DFT results

C6H7AuN4 (P-1) / r2SCAN+rVV10 / computed direct gap E_g,dir with spin-orbit coupling included 3.86 eV
rhombohedral AuSn2Sb (R3m, No. 160) / r2SCAN+rVV10 / real permittivity ε′ at 633 nm -23 / imaginary dielectric function ε_2(633 nm) 25
orthorhombic Li8SnPbO8 (Amm2, No. 38) / G0W0+BSE / binding energy of the lowest Q = 0 exciton 1.145 eV / E_X (lowest bright state) 3.094 eV / refractive index n at 589 nm with electron-hole interaction 1.933
monoclinic Ba2ZnSbP (P2_1/m, No. 11) / r2SCAN + SOC / VB spin splitting 0.00 meV / linear-in-k valence-band spin-splitting parameter 0.00 eV Å / SOC-induced conduction-band spin splitting 0.00 meV / CB spin-splitting coefficient α 0.00 eV Å
monoclinic Ca5SeS3Te (Cm, No. 8) / r2SCAN meta-GGA / lowest ω_opt(Γ) (< 0 if imaginary) 83.11 1/cm / average electronic part of the relative permittivity 4.976 / directionally averaged long-wavelength refractive index 2.231
monoclinic BiSb3Te4Br4 (Cm, No. 8) / rVV10 / B_0 22 GPa
WC-type NbN (P-6m2), holes / r2SCAN + SOC (remark: The undoped crystal's own electrons and holes change the coefficient by 10 μV/K or more up to 10²⁰ per cm³ at 300 K, up to 10²¹ at 600 K and up to 10²¹ at 900 K, and the second set's often at heavier doping and lower temperature too. Those values hang on the overlap, and on giving electrons and holes the same relaxation time. r2SCAN can close a real gap. HSE06 gives these bands no gap) / maximum PF/τ at 300 K 8.7 ×10¹⁰ W/(m K² s) / maximum PF/τ at 600 K 30 ×10¹⁰ W/(m K² s) / maximum PF/τ at 900 K 53 ×10¹⁰ W/(m K² s)
rhombohedral Rb6(PF6)F6 (R-3, No. 148) / r2SCAN meta-GGA / hull distance 77 meV atom⁻¹ / E_coh per atom 3.70 eV/atom / mass per unit volume 2.85 g/cm3
monoclinic NbPtGe (P2_1/m, No. 11), (010) face, 3.9 Å thick / HSE06 hybrid DFT / density of states within about 0.2 eV of the Fermi energy 0.439 states/eV per atom
C20H14F2O3 (P-1) / r2SCAN+rVV10 / electron density-of-states effective mass 14 m0 / 300 K effective density of conduction-band states N_C 1.3e+21 cm⁻³ / energy distance from the lowest conduction band to the next 0.14 eV / hole mass 21 m0 / density of states effective mass of holes 10 m0 / effective density of states for holes at T = 300 K 8.3e+20 cm⁻³
monoclinic Sr2Al2Si (C2/m, No. 12) / r2SCAN meta-GGA / principal component of the electric field gradient at the silicon site 0.76 ×10²¹ V/m² / asymmetry parameter η of the Si EFG tensor 0.52
tetragonal Ni2ScO4 (I4_1/a, No. 88) / r2SCAN meta-GGA / formation enthalpy -2.05 eV/atom
PtSi/Si (110), with Sn segregated at the interface / r2SCAN with HSE06 band edges (remark: this method failed its lab check) / electron injection barrier 0.71 eV / hole injection barrier 0.41 eV
orthorhombic ScSi2 (Cmcm, No. 63) / CHGNet 0.3.0 (machine-learned potential) (remark: doubtful: it relaxed to a cell whose proportions differ from the given one's by over 8%) / lowest ω_opt(Γ) (< 0 if imaginary) 97.62 1/cm
Pd4Ag7Au (P-1) / r2SCAN meta-GGA / shortest Ag–Ag distance 2.80 angstrom / Pd–Ag nearest-neighbor distance 2.83 angstrom / Pd–Au nearest-neighbor distance 2.83 angstrom
rhombohedral Sc2Te3 (R-3, No. 148), p-type conduction / r2SCAN + SOC (remark: The undoped crystal's own electrons and holes change the coefficient by 10 μV/K or more up to 10¹⁸ per cm³ at 300 K, up to 10¹⁹ at 600 K and up to 10²⁰ at 900 K, and the second set's often at heavier doping and lower temperature too. Those values hang on the gap, and on giving electrons and holes the same relaxation time. r2SCAN usually makes a gap too narrow. HSE06 gives these bands a gap of 0.56 eV) / maximum PF/τ at 300 K 3.3 ×10¹⁰ W/(m K² s) / maximum PF/τ at 600 K 9.1 ×10¹⁰ W/(m K² s) / maximum PF/τ at 900 K 16 ×10¹⁰ W/(m K² s)
Sr2(C2HO4)2(C2O4)·2H2O (P21/c) / r2SCAN+rVV10 / electron effective mass at 4° from [10−1] 1.6 m0 / electron effective mass at 19° from [101] 4.8 m0
orthorhombic TaPt (Cmcm, No. 63), (010) biaxial strain, ε = -3% / PET-OMAD-S (machine-learned potential) / strain energy E_s 37.13 meV atom⁻¹ / average in-plane normal stress (+ tensile, − compressive) -12.80 GPa
tetragonal KNaNdTaO5 (P4/nmm, No. 129), 300 K / r2SCAN meta-GGA / cubic anharmonic force as a percentage of the harmonic force at classical thermal displacements 16 / percentage of the inverse lifetime of heat-carrying phonons due to four-phonon collisions 12 / coherence contribution to lattice thermal conductivity in percent 12
RbAgO2 (C2/c), Se substituting for O, 1 in 16 / BEEF-vdW (remark: doubtful: it includes the strain energy of another functional's geometry) / substitution energy E_sub 1.01 eV
monoclinic CsRbBeCl4 (P2_1/m, No. 11) / r2SCAN+rVV10 / m_h* along b 1.0 m0 / effective mass of holes in the a direction 7.2 m0
tetragonal SrMgZn5 (I-4m2, No. 119), keeping the SrMgAu5 lattice / GGA-PBEsol / density of states within about 0.2 eV of the Fermi energy 0.331 states/eV per atom
BaLa3In2 (Pm) / r2SCAN meta-GGA / elastic stiffness C11 44.6 GPa / elastic stiffness C12 20.9 GPa / elastic stiffness C13 18.1 GPa / elastic stiffness C22 60.7 GPa / elastic stiffness C23 32.9 GPa / elastic stiffness C33 55.0 GPa
monoclinic Ba2Co5P4 (C2/m, No. 12) / r2SCAN meta-GGA / bulk resistivity times mean free path along the axis where the product is largest 74.2 ×10⁻¹⁶ Ω m²
ZnMnGa4S8 (C2) / r2SCAN shifted to the HSE06 gap / refractive index n (λ → ∞) 2.31 / electronic part of the relative permittivity (ε_el) 5.32 / n(589 nm) 2.40 / long-wavelength birefringence 0.006 / birefringence at 589 nm 0.007 / Abbe number 18
orthorhombic Ca2ScSe3 (Fddd, No. 70) / HSE06 hybrid DFT / computed energy gap 0.00 eV
hexagonal Ba3AlN3 (P6_3/m, No. 176) / r2SCAN meta-GGA / specific heat capacity at constant volume c_V (T = 298 K) 0.309 kJ/(kg K)
rhombohedral Mg4PdPt2Ag (R-3m, No. 166), (0001) face, terminated by a half-occupied layer of Ag over Mg / r2SCAN meta-GGA / workfunction 3.87 eV
CaLa2S4 (Pnma) / r2SCAN+rVV10 shifted to the HSE06 gap / index of refraction along a at a wavelength of 589 nm 2.50 / refractive index n along [010] at λ = 589 nm 2.51 / real part of the refractive index for E ∥ c at 589 nm 2.46; vs measured: CaLa2S4 (I-43d): refractive index = 2.6 (single crystal, long-wavelength electronic limit n_inf, extrapolated)
monoclinic C11H14N2O4S (P2_1, No. 4) / r2SCAN+rVV10 / formation enthalpy -0.29 eV/atom
monoclinic Na4BeBr6 (Cc, No. 9) / r2SCAN+rVV10 / principal component of the electric field gradient at the beryllium site -0.092 ×10²¹ V/m² / asymmetry parameter η of the Be EFG tensor 0.74 / magnitude of the Be quadrupole coupling constant 0.117 MHz / highest zero-field quadrupole resonance frequency of the Be nuclei 0.064 MHz
orthorhombic RuAu5 (Cmmm, No. 65) / HSE06 hybrid DFT (remark: doubtful: the cell isn't fully relaxed) / computed energy gap 0.00 eV